Calculated properties

At the BLYP level, brannerite-type MgV2O6 (C2/m) (remark: it relaxed far from the starting structure) shows a volume of the unit cell of 431.6 Å³ and a number of formula units Z of 2.

At the Stillinger-Weber (force field) level, Cd5S4Se (Imm2) shows a volume of the unit cell of 507.7 Å³ and a number of formula units Z of 2.

According to PET-OMat-S (machine-learned potential), Ga2S2Te (I41md) has a volume of the unit cell of 540.2 Å³ and a number of formula units Z of 4.

According to optB88-vdW, Mg2BN2Cl (C2/c) has a volume of the unit cell (24 atoms) of 364.1 Å³.

At the PBE+D3 level, SiAs2O7 (P63/m) shows a volume of the unit cell (20 atoms) of 265.4 Å³.

According to DFT (r2SCAN), HfNiH (Cmcm) has a volume of the unit cell (12 atoms) of 132.4 Å³.

At the MACE-MPA-0 (machine-learned potential) level, Ba2RuSnO6 (P4/mmm) shows a volume of the unit cell (Z = 1) of 141.1 Å³.

At the PET-OMat-S (machine-learned potential) level, Cd2HgZnSe4 (Imm2) shows a volume of the unit cell of 911.2 Å³ and a number of formula units Z of 4.

According to PET-OMat-S (machine-learned potential), Sc4RuIr3 (I4/mmm) has a volume of the unit cell (Z = 2) of 267.5 Å³.

At the hybrid DFT (HSE06) level, CsPbTlCl6 (P312) shows a volume of the unit cell (9 atoms) of 346.5 Å³ and a volume per atom of 38.50 Å³.

At the DFT (r2SCAN) level, Ni12ZnSn3 (P4/mmm) shows a volume of the unit cell (Z = 1) of 194.9 Å³ and a volume per atom of 12.18 Å³.

At the DFT-PBEsol level, TiN shows a volume of the unit cell (Z = 4) of 74.43 Å³.

According to EAM (force field), Zr3W (Immm) has a volume of the unit cell (Z = 2) of 166.0 Å³.

At the rev-vdW-DF2 level, L12 CrPt3 (Pm-3m) shows a volume of the unit cell of 58.86 Å³, a number of formula units Z of 1 and a volume per atom of 14.72 Å³.

At the DFT (r2SCAN) level, Mg2Co3O8 (C2/m) shows a volume of the unit cell of 250.2 Å³ and a number of atoms in the cell of 26.

At the DFT (r2SCAN) level, BaPbSn2O6 (Amm2) (remark: doubtful) shows a volume of the unit cell (Z = 2) of 279.7 Å³.